Simulation summary

TlGeF2Br (P2_1/m, No. 11) by rVV10 => unit cell volume 239.1 Å³, number of atoms in the cell 10